Calculations on NdP$_{3}$O$_{9}$·3H$_{2}$O (P$\bar{6}$) with DFT-r2SCAN yield a hole mass (in the ab plane) of 14 m_e and a hole mass (along c) of 14 m_e.

Calculations on NaZnHSe (R-3m) with DFT-r2SCAN yield a hole mass (in the ab plane) of 1.9 m_e and a hole mass (along c) of 0.31 m_e.

Calculations on C$_{4}$N$_{4}$Te (P2$_{1}$2$_{1}$2$_{1}$) with r²SCAN+rVV10 yield a hole mass (along b) of 2.1 m_e, a hole mass (along a) of 2.9 m_e and a hole mass (along c) of 5.3 m_e.

With r²SCAN+rVV10, we obtain for CsLiNbCl6 (P-31c) a hole mass (in the ab plane) of 15 m_e.

With r²SCAN+rVV10, we obtain for C$_{14}$H$_{13}$ClO$_{4}$ (P$\bar{1}$) a hole mass (at 18° from b) of 4.6 m_e, a hole mass (at 6° from [1−11]) of 16 m_e and a hole mass (at 18° from the normal to the bc plane) of 32 m_e.

Calculations on Fr$_{2}$TeCl$_{4}$ (I4/mmm) with r²SCAN+rVV10 yield a hole mass (in the ab plane) of 13 m_e and a hole mass (along c) of 7.5 m_e.

With r²SCAN+rVV10, we obtain for Ba8AsP3Br4 (R-3m) a hole mass (in the ab plane) of 3.5 m_e and a hole mass (along c) of 9.6 m_e.

With r²SCAN+rVV10, we obtain for germanium dibromide (GeBr$_{2}$) (Cmce) a hole mass (along b) of 0.89 m_e, a hole mass (along c) of 1.1 m_e and a hole mass (along a) of 1.5 m_e.